Calculated properties

SmSI (Pmmn), temperature: 300 by Boltzmann equation in PET-OMat, on a structure that the potential relaxed and DFT didn't → mean ratio of phonon linewidth to phonon frequency at room temperature from the Boltzmann equation with MLIP force constants 9.6 %